DFT results

We ran LDA on MgGeP2 (#122) and found that its cell volume V is 343.7 Å³ and its number of formula units Z is 4.
When Al2CoRu (#123) is calculated with PBE, the unit cell volume is 50.84 Å³, the number of atoms in the cell is 4 and the volume per atom is 12.71 Å³.
When Fe7TlN2 (P4/mmm) is calculated with SOGGA, the unit cell volume (Z = 1) is 106.9 Å³.
When AlN2O6F (#43) is calculated with r²SCAN+rVV10, the conventional cell volume is 921.6 Å³, the number of formula units Z is 8 and the volume per atom is 11.52 Å³.
When La2TaNb3Ru6 (I4mm) is calculated with BEEF-vdW, the unit cell volume is 439.5 Å³ and the number of formula units Z is 2.
We ran PBEsol on NbNaN2 (#166) and found that its conventional cell volume (hexagonal axes) is 141.2 Å³ and its number of formula units Z is 3.
When Pb3SnGe2Si2 (#5) is calculated with PBEsol, the unit cell volume is 470.4 Å³ and the number of formula units Z is 2.
We ran LDA on ZrRb2ClI3Br2 (#8) and found that its unit-cell volume (18 atoms) is 619.3 Å³ and its volume per atom is 34.40 Å³.